Simulation summary

formula  space group  case  theory  MC-simulated electron mobility μn along the applied field [cm² V⁻¹ s⁻¹]
ordered In0.5Al0.5P  P-42c, No. 112  bands: hse06, direction: fastest, kelvin: 300, field: 100, length: 50  ensemble Monte Carlo (on r2SCAN's valleys corrected by HSE06)  500